First-principles data

[r²SCAN] Sr2InAlO5 in Cmc21: rms displacement along one axis at 0 K (Sr) = 0.040 Å, rms displacement along one axis at 0 K (In) = 0.034 Å, rms displacement along one axis at 0 K (Al) = 0.045 Å, rms displacement along one axis at 0 K (O) = 0.056 Å
[r2SCAN+U] C8H8N2Na2O14U in P-1: rms displacement along one axis at 0 K (Na) = 0.072 Å, rms displacement along one axis at 0 K (U) = 0.032 Å, rms displacement along one axis at 0 K (C) = 0.056 Å, rms displacement along one axis at 0 K (O) = 0.073 Å, rms displacement along one axis at 0 K (N) = 0.056 Å, rms displacement along one axis at 0 K (H) = 0.152 Å
[r²SCAN] Ge10Sc11 in I4/mmm: rms displacement along one axis at 0 K (Sc) = 0.047 Å, rms displacement along one axis at 0 K (Ge) = 0.042 Å
[r2SCAN+rVV10] Cd2HgMgS4 in I-42m: rms displacement along one axis at 0 K (Mg) = 0.060 Å, rms displacement along one axis at 0 K (Hg) = 0.046 Å, rms displacement along one axis at 0 K (Cd) = 0.047 Å, rms displacement along one axis at 0 K (S) = 0.054 Å